Crystal	Symmetry	System	Functional	Remark	Work function [eV]
Mg2FeIr5B2(110) slab	P4/mbm, no. 127	terminated by a half layer of Fe over MgIr2	r2SCAN meta-GGA	-	4.32
BaRhIn2(100) slab	Cmcm, no. 63	terminated by BaRhIn2 over BaRhIn2	r2SCAN meta-GGA	-	3.40
SrLaTeSe(11-20) slab	R3m, no. 160	6.6 Å film	HSE06 hybrid DFT	-	2.48
Bi2Sb2Te3(11-20) slab	R-3m, no. 166	4.4 Å film	DFT-LDA	doubtful	4.46
V4Zn5(100) slab	I4/mmm, no. 139	terminated by 2 Zn over V	r2SCAN meta-GGA	-	3.59
manganese tetraboride (MnB4)	P21/c, no. 14	(10-1)-oriented surface, no spin	DFT-LDA	-	5.05
Ge2AsS2(401) slab	C2/m, no. 12	terminated by S over Ge	r²SCAN+rVV10	-	4.71
Ga2PSb	-	slab cut parallel to the (010) plane, about 7 Å thick ({11-20} on the underlying hexagonal axes), with Al for the outermost Ga	HSE06 hybrid DFT	doubtful: this k-mesh is coarse for a metal	4.43
DyMn12(101) slab	I-4m2, no. 119	terminated by a half layer of Mn over Mn and 2 Mn	r2SCAN meta-GGA	-	4.17
Ca2Au6Sb(10-10) slab	P-3m1, no. 164	11.0 Å film	r²SCAN+rVV10	-	3.89
Ni5GeAs2(001) slab	Immm, no. 71	16.8 Å film	r2SCAN meta-GGA	-	5.05
Al12Si(100) slab	Im-3, no. 204	terminated by 4 Al over 4 Al	r2SCAN meta-GGA	-	4.20